First-principles data

Compound  Space group  Method  Volume of the conventional unit cell (Z = 4) [Å³]
Cs<sub>2</sub>KMoF<sub>6</sub>  #225  PBE  820.0